Compound, Space group, Functional, Width of hyperbolic range [eV], Mean interband ε2 from 800 to 2500 nm
Ba3AuIn, Fmmm, r²SCAN, 0.00, 30
Ca2AgAu4Ga3, P-4m2, r²SCAN, 0.00, 35
Sr2Ni4InSb3, P-4m2, r²SCAN, 0.00, 23
LaCu2Au, Cmcm, r²SCAN, 0.00, 41
Ni7GaBi2As2, I4/mmm, r²SCAN, 0.00, 53
CoCu3Ga6, P3m1, r²SCAN, 0.00, 34
Sc3Mg2Rh, Cmmm, r²SCAN, 0.00, 37
Ca6CuIn5, Cmmm, r²SCAN, 0.00, 17